r²SCAN gives GeP2S6Zn [P-31c] a cell volume V of 440.4 Å³ and a number of atoms in the cell of 20. MACE-MPA-0 (machine-learned potential) gives SbInS3 [R3c] a cell volume V (hexagonal axes, Z = 6) of 766.4 Å³. r²SCAN predicts that AuAlS2 [I4/mcm] has a cell volume V of 311.9 Å³ and a number of formula units Z of 4. r²SCAN gives In2N2W [P-6] a cell volume V of 984.0 Å³ and a number of atoms in the cell of 60.